Computed values

DFT-r2SCAN gives TiO(SO4) (Pnma) a CBM effective mass of 1.30 m₀.

DFT (LDA) predicts that magnesium metasilicate (No. 155) has a CBM effective mass of 0.41 m₀.

r2SCAN+rVV10 gives RbTlBiBr6 (No. 149) a CBM effective mass of 4.00 m₀.

r2SCAN+rVV10 gives CsCaIrCl6 (No. 149) a CBM effective mass of 6.80 m₀.